r²SCAN gives monoclinic V7Os5Be4 (P2, monoclinic) a cell volume V (16 atoms) of 195.5 Å³ and a volume per atom of 12.22 Å³.
MACE-MPA-0 (machine-learned potential) gives orthorhombic Sr2SiO4 (Fddd, orthorhombic) a cell volume V of 879.3 Å³ and a number of formula units Z of 8.